Calculated properties

P₂Cl₄ [P1̄] | r2SCAN+D4 | volume of the unit cell (Z = 1) 167.2 Å³
Ga₄PAs₃ [I4̄2m] | PBE | conventional cell volume (16 atoms) 367.6 Å³
mercury manganese fluoride HgMnF₆ [C2/m] | SCAN+rVV10 | unit-cell volume 191.9 Å³ | number of formula units Z 2
B1 ScP | LAK | cell volume V (Z = 4) 154.2 Å³